Within PET-MAD-S 1.6 (machine-learned potential), HfSi$_2$O$_6$ in C2 is found to have a cell volume V of 272.4 Å³ and a number of formula units Z of 2.
ZrTaSe4 in C2/m was studied in rev-vdW-DF2, where its unit cell volume equals 279.2 Å³, its number of formula units Z equals 2 and its volume per atom equals 23.27 Å³.
Within DFT (PBE), AlLa$_2$ in I4/mcm is found to have a unit cell volume of 360.1 Å³ and a number of formula units Z of 4.
YLa$_7$O$_{12}$ in Pm was studied in MACE-MPA-0 (machine-learned potential), where its volume of the unit cell (Z = 1) equals 314.5 Å³ and its volume per atom equals 15.72 Å³.
WIr$_3$O$_8$ in Immm was studied in r2SCAN meta-GGA, where its unit-cell volume equals 260.6 Å³, its number of formula units Z equals 2 and its volume per atom equals 10.86 Å³.
Within PET-OMat-S (machine-learned potential), Cs2ZrF6 in P-3m1 is found to have a unit cell volume (9 atoms) of 188.9 Å³.
TlCaO$_3$ in Pm-3m was studied in MACE-MPA-0 (machine-learned potential), where its conventional cell volume (5 atoms) equals 76.87 Å³.
Zr$_3$SiC in Pm-3m was studied in SevenNet-l3i5 (machine-learned potential), where its unit cell volume equals 88.94 Å³ and its number of formula units Z equals 1.
Within r²SCAN+rVV10+SOC, AuCuInGaTe4 in I-4 is found to have a unit cell volume (Z = 2) of 473.7 Å³.
Within PET-OMAD-S (machine-learned potential), Zr$_6$SiSb$_2$ in P-62m is found to have a unit cell volume of 189.5 Å³, a number of formula units Z of 1 and a volume per atom of 21.06 Å³.
Within DFT (PBEsol), WMoTa$_2$N$_4$ in Amm2 is found to have a unit cell volume (16 atoms) of 164.8 Å³.
HgBe$_3$Se$_4$ in P-43m was studied in GFN1-xTB (tight binding), where its unit-cell volume (Z = 1) equals 154.3 Å³.